RaIn2H6 (R3m, rhombohedral) by PBEsol -> formation energy per atom 0.09 eV per atom
bcc Mo(100) grown on rutile RuO2(110) by r²SCAN+rVV10 -> work of separation 5.21 J m⁻², minimum atom–atom distance between film and substrate 2.02 Å, ΔΦ (Mo relative to RuO2) -1.59 eV
SrCu2GeS4 (P3_221, trigonal) by r2SCAN -> Cu quadrupolar coupling constant CQ (absolute value) 12.0 MHz, highest ν_NQR(Cu) 6.58 MHz, Vzz(Ge) -1.65 ×10²¹ V/m², asymmetry parameter of the electric field gradient at Ge 0.71, Ge quadrupolar coupling constant CQ (absolute value) 7.83 MHz, highest ν_NQR(Ge) 1.25 MHz
ordered Sr2.5Ca0.5AlO4F (Fmm2, orthorhombic), Vac_O, 8c lattice site at (0, 0.15, 0.48) in reduced coordinates by r²SCAN with HSE06 band edges (remark: further charges may be stable) -> emission FWHM at 300 K for hole capture in charge state +1 0.86 eV
TiNbGeC (P-3m1, trigonal) by PBEsol -> average DOS within approximately ±0.2 eV of the Fermi level 0.414 states/eV per atom, Voigt–Reuss–Hill shear modulus 108.2 GPa, Young's modulus (Voigt–Reuss–Hill average) 271.5 GPa, single-crystal elastic constant C11 298.8 GPa, single-crystal elastic constant C12 110.0 GPa, single-crystal elastic constant C13 135.9 GPa
orthorhombic CsPbBr3 (Pnma), +1.6% uniaxial strain along [010], other dimensions held by PET-MAD-S 1.6 (machine-learned potential) -> strain energy Es 0.871 meV per atom, uniaxial stress σ (positive in tension) 0.448 GPa
ScMn10Si2 (Cmcm, orthorhombic) by r2SCAN -> electronic DOS at the Fermi energy 0.74 per eV per atom
Y2S3 (R-3), on the lattice of Sc2S3 by PBEsol -> softest optical mode frequency at q = 0 (negative if unstable) 69.70 cm^-1, average ε∞ 7.556, n∞ (orientational average) 2.749, linear birefringence (e-ray index minus o-ray index) -0.119 [expt.: unstrained Y2S3 (P21/m): refractive index = 2.61 (at 589 nm, only one index listed)]